First-principles data

SnON (C2/m, monoclinic)
functional: r2SCAN+rVV10
energy above hull: 148 meV/atom
cohesive energy: 4.55 eV/atom
density: 4.42 g/cm³
formation energy with spin-orbit coupling: -0.837 eV/atom

sodium hexachloroplumbate(IV) (R-3, rhombohedral)
functional: r2SCAN+rVV10
energy above hull: 21 meV/atom
cohesive energy: 2.94 eV/atom
density: 3.31 g/cm³
formation energy with spin-orbit coupling: -1.443 eV/atom

PaPuSe4 (P4/mmm, tetragonal)
functional: r2SCAN+rVV10
remark: One compound that might be among its lowest competing phases, PaPu2Se5 (structure by analogy, space group Pnma, with 32 atoms in its primitive cell), went uncalculated, so the energy above the hull may be too low
energy above hull: 11 meV/atom

CsCaInO3 (Cmcm)
functional: r²SCAN
energy above hull: 2 meV/atom
cohesive energy: 4.47 eV/atom
density: 5.29 g/cm³

TlLa5S8 (I-4, tetragonal)
functional: r²SCAN
energy above hull: 10 meV/atom
cohesive energy: 5.53 eV/atom
density: 5.56 g/cm³
formation energy with spin-orbit coupling: -2.277 eV/atom
measured: TlLa5S8 (Th3P4 type, I-43d): density = 5.63 g/cm³ (X-ray density)

Tl3Nd2NpS6 (C2/m, monoclinic)
functional: r2SCAN+rVV10
remark: 4f levels left out
energy above hull: 0.0 meV/atom
density: 6.71 g/cm³
net moment without 4f moments: 0.00 μB per formula unit

K2Tb2ZrS6 (C2/m)
functional: r2SCAN+rVV10
remark: 4f levels left out
energy above hull: 0.0 meV/atom
density: 3.84 g/cm³

AgRuO4 (P-1, triclinic)
functional: r²SCAN
energy above hull: 49 meV/atom
cohesive energy: 4.05 eV/atom
density: 6.00 g/cm³

Rb2KTmF6 (C2/m, monoclinic)
functional: r²SCAN
remark: 4f levels left out
energy above hull: 0.0 meV/atom
density: 4.23 g/cm³

Ba6RhP2Br3 (C2/m, monoclinic)
functional: r2SCAN+rVV10
energy above hull: 0.0 meV/atom
cohesive energy: 4.17 eV/atom
density: 4.74 g/cm³

HgZnS2 (Pna2_1, orthorhombic)
functional: r²SCAN
energy above hull: 22 meV/atom
cohesive energy: 2.55 eV/atom
density: 6.09 g/cm³
formation energy with spin-orbit coupling: -0.596 eV/atom

Zr2ON2 (P1, triclinic)
functional: r²SCAN
energy above hull: 0.0 meV/atom
cohesive energy: 7.16 eV/atom
density: 5.76 g/cm³

LaPd2H3 (Cc, monoclinic)
functional: r²SCAN
energy above hull: 54 meV/atom
cohesive energy: 3.72 eV/atom
density: 7.43 g/cm³

AgP2HS6 (C2/c, monoclinic)
functional: r²SCAN
energy above hull: 60 meV/atom
cohesive energy: 3.14 eV/atom
density: 2.86 g/cm³

Ac2ScVO6 (P2_1/c, monoclinic)
functional: r2SCAN+U
energy above hull: 5 meV/atom
density: 8.07 g/cm³
formation energy with spin-orbit coupling: -3.578 eV/atom

indium tribromide (C2/m, monoclinic)
functional: r2SCAN+rVV10
energy above hull: 0.0 meV/atom
cohesive energy: 2.78 eV/atom
density: 4.76 g/cm³
measured: cohesive energy = 2.59 eV per atom (heats of formation), density = 4.74 g/cm³ (298 K)

RbTiSe2S (P-1)
functional: r2SCAN+rVV10
energy above hull: 14 meV/atom
cohesive energy: 4.19 eV/atom
density: 3.91 g/cm³

SrY2PdO6 (P2_1/c, monoclinic)
functional: r²SCAN
energy above hull: 120 meV/atom
cohesive energy: 5.76 eV/atom
density: 5.68 g/cm³

NaCuGa2Se4 (I-4)
functional: r²SCAN
energy above hull: 54 meV/atom
cohesive energy: 3.34 eV/atom
density: 4.65 g/cm³

CrVO2Br2 (Pmm2, orthorhombic)
functional: r2SCAN+U+rVV10
energy above hull: 43 meV/atom
density: 4.60 g/cm³

La2Bi2O7 (P2_1, monoclinic)
functional: r²SCAN
energy above hull: 61 meV/atom
cohesive energy: 5.23 eV/atom
density: 7.77 g/cm³
formation energy with spin-orbit coupling: -2.209 eV/atom

C7H6BrNO (P2_1/c, monoclinic)
functional: r2SCAN+rVV10
energy above hull: 403 meV/atom
cohesive energy: 4.84 eV/atom
density: 1.95 g/cm³

CsK2UF8 (I4/mmm, tetragonal)
functional: r2SCAN+U
energy above hull: 10 meV/atom
density: 4.47 g/cm³

lithium strontium orthosilicate (I-42m, tetragonal)
functional: r²SCAN
energy above hull: 10 meV/atom
cohesive energy: 5.51 eV/atom
density: 3.62 g/cm³